First-principles data

According to r2SCAN+rVV10, the silver tin selenide Ag$_2$SnSe$_3$ (space group Imm2, #44) has a states at the Fermi level of 0.030 per eV per atom.

At the r2SCAN-L level, the lithium zirconium selenide LiZrSe$_2$ (space group P$\bar{3}$m1, #164) shows an energy of formation of -1.5 eV/atom.

At the PBEsol+D3 level, a neutral Ca vacancy (10-fold site) in Ca2Zn2As3 (space group P-1) (28-atom cell, from the pure elements) (remark: doubtful: it includes the strain energy of another functional's geometry) shows a defect formation energy of 4.5 eV.

At the HSE06 level, the O 1s level in G-La$_2$Si$_2$O$_7$ shows a binding energy from the valence band top of 526.83 eV.

According to r2SCAN, GdBiV2O8 (space group I-4m2) has a sizes of spin moments (with spin-orbit coupling, Gd) of 6.86 μB and a net spin moment (with spin-orbit coupling) of 6.97 μB per formula unit.

At the r2SCAN+rVV10 level, K4Br3Cl (space group Cmmm) shows a volume of 34 Å³/atom.

According to r2SCAN, CuZn(SO$_4$)$_2$ (space group C2/m, #12) has a net moment of 0.0 μB/atom.

According to HSE06, Cs$_2$K$_2$CdAsP (space group R3m, #160) has a lattice constant a of 5.915 Å, a lattice constant c of 29.68 Å, a density of 3.115 g/cm³ and a mean distance to the nearest neighbour of 3.088 Å.

At the r2SCAN+rVV10 level, C$_{18}$H$_{13}$AuFP (space group P$\bar{1}$, #2) shows an energy of formation of 0.0 eV/atom.

At the r2SCAN+rVV10 level, Pt$_3$Si(110) on monoclinic ZrO$_2$(110) (remark: this method failed a lab check: work of separation) shows a work of separation of 1.71 J/m².

According to r2SCAN+rVV10, the La-Au-Bi compound LaAu$_2$Bi (space group P6$_3$/mmc, #194) has an electrons per atom (filled shells, Bi 6s) of 1.8, a band centre from the Fermi level (filled shells, Bi 6s) of -10.97 eV, an electrons per atom (filled shells, Bi 6p) of 3.6 and a band centre from the Fermi level (filled shells, Bi 6p) of -2.86 eV.

According to r2SCAN, Mn4CoAuN2 (space group P-6m2) has a nearest neighbours (Mn–N) of 2.02 Å, a nearest neighbours (Mn–Co) of 2.56 Å and a nearest neighbours (Mn–Au) of 2.81 Å.

At the r2SCAN+rVV10 level, the potassium manganese telluride K$_6$MnTe$_4$ (space group P6$_3$mc, #186) (300 K) shows a cubic forces at classical thermal displacements percent of harmonic of 27, a four phonon percent of heat carrying phonons scattering of 10 and a tunnelling percent of conductivity of 17.

At the r2SCAN level, the Rh-Pd-Pt-Sn compound RhPdPtSn (space group Pmmm, #47) shows a resistivity times mean free path along worst axis of 10.7 ×10⁻¹⁶ Ω m².

According to HSE06, C13H17NOS (space group P-1) has a calculated band gap of 4.0 eV.

At the r2SCAN level, GdNi (space group Cmcm) shows a bulk modulus of 75 GPa.